Pd5ZnAl2 intermetallic [I4/mmm] | r2SCAN meta-GGA | interband part of Im ε(ω) at a photon energy of 3 eV: 8.1 | interband part of Im ε(ω) at a photon energy of 5 eV: 5.9
CdZrSi2O7 [C2] | HSE06 hybrid DFT | theoretical lowest direct bandgap: 5.652 eV | hole effective mass (harmonic mean over directions): 1.961 m0
TlSeS [P21/c] | GGA-PBEsol | cell volume per atom: 28.3 Å³/atom
C22H30MgO10 [P-1] | r²SCAN+rVV10 | magnesium electric field gradient (Vzz): -1.12 ×10²¹ V/m² | Mg quadrupolar asymmetry parameter ηQ: 0.62 | abs(CQ) for Mg: 5.40 MHz | highest NQR transition frequency for Mg: 1.52 MHz